Computed values

## Hf3Fe8In (space group R3m)
r²SCAN results
sizes of spin moments (with spin-orbit coupling, Hf): 0.58 μB
sizes of spin moments (with spin-orbit coupling, Fe): 2.45 μB
net spin moment (with spin-orbit coupling): 15.45 μB per formula unit

## CuHgMn2O6 (space group C2/m)
r2SCAN+U results
sizes of spin moments (with spin-orbit coupling, Cu): 0.63 μB
sizes of spin moments (with spin-orbit coupling, Mn): 2.60 μB

## Hg2CrF8 (space group C2/m)
r2SCAN+U+rVV10 results
sizes of spin moments (with spin-orbit coupling, Cr): 1.64 μB
net spin moment (with spin-orbit coupling): 2.00 μB per formula unit

## Rb2MnHf2Se6 (space group C2/m)
r2SCAN+rVV10 results
sizes of spin moments (with spin-orbit coupling, Mn): 4.42 μB

## PbGa2PaBr8 (space group P2/m)
r2SCAN+rVV10 results
sizes of spin moments (with spin-orbit coupling, Pa): 0.89 μB
net spin moment (with spin-orbit coupling): 0.93 μB per formula unit

## KIn2NpI6 (space group R3)
r2SCAN+rVV10 results
sizes of spin moments (with spin-orbit coupling, Np): 3.72 μB
net spin moment (with spin-orbit coupling): 3.89 μB per formula unit

## CaAcPuO6 (space group P-31c)
r2SCAN+U results
sizes of spin moments (with spin-orbit coupling, Pu): 1.14 μB

## FeNi9Pt2 (space group P4/mmm)
r²SCAN results
sizes of spin moments (with spin-orbit coupling, Fe): 3.17 μB
sizes of spin moments (with spin-orbit coupling, Ni): 0.86 μB
sizes of spin moments (with spin-orbit coupling, Pt): 0.33 μB
net spin moment (with spin-orbit coupling): 10.81 μB per formula unit

## Li3Ni2OsO6 (space group C2/m)
r2SCAN+U results
sizes of spin moments (with spin-orbit coupling, Ni): 1.65 μB
sizes of spin moments (with spin-orbit coupling, Os): 1.36 μB

## MnRhPt14 (space group Amm2)
r²SCAN results
sizes of spin moments (with spin-orbit coupling, Mn): 4.09 μB
sizes of spin moments (with spin-orbit coupling, Rh): 0.50 μB

## V2AuN (space group R-3m)
r²SCAN results
sizes of spin moments (with spin-orbit coupling, V): 0.79 μB

## Li3ScPu2Te6 (space group C2/m)
r2SCAN+rVV10 results
sizes of spin moments (with spin-orbit coupling, Pu): 4.77 μB

## HfCuAl (space group Imma)
r²SCAN results
sizes of spin moments (with spin-orbit coupling, Hf): 0.48 μB
net spin moment (with spin-orbit coupling): 0.92 μB per formula unit

## TaFe4Co (space group F-43m)
r²SCAN results
sizes of spin moments (with spin-orbit coupling, Ta): 0.64 μB
sizes of spin moments (with spin-orbit coupling, Fe): 2.44 μB
sizes of spin moments (with spin-orbit coupling, Co): 1.95 μB
net spin moment (with spin-orbit coupling): 10.26 μB per formula unit

## Tl3USb2Se6 (space group C2/m)
r2SCAN+rVV10 results
sizes of spin moments (with spin-orbit coupling, U): 2.41 μB

## CeBiOSe2 (space group P4/nmm)
r²SCAN results
sizes of spin moments (with spin-orbit coupling, Ce): 0.77 μB